* Fe2Ni3 (C2/m, #12): EAM (force field) unit cell volume (Z = 2) 106.1 Å³
* cubic diamond (C): PW91 unit-cell volume (8 atoms) 45.65 Å³, volume per atom 5.706 Å³
* ε-Cu3Sn (Pmmn, #59): PBEsol unit cell volume (8 atoms) 110.8 Å³
* CoNi2Al3 (P4/mmm, #123): EAM (force field) volume of the conventional unit cell 137.9 Å³, number of formula units Z 2
* Al2AsP (P-4m2, #115): LDA cell volume 84.50 Å³, number of formula units Z 1, volume per atom 21.12 Å³
* K2AgPbCl5 (Cmc21): r2SCAN+rVV10 cell volume V (Z = 4) 987.1 Å³
* CaNiSi2 (R3m): r2SCAN+rVV10 unit cell volume (hexagonal axes, Z = 3) 211.3 Å³, volume per atom 17.61 Å³
* L12 AuNi3: MACE-MPA-0 (machine-learned potential) cell volume 50.70 Å³, number of formula units Z 1